r²SCAN+rVV10 predicts that La₅IrS₄ in I4/m has a DOS(EF) of 0.88 per eV per atom.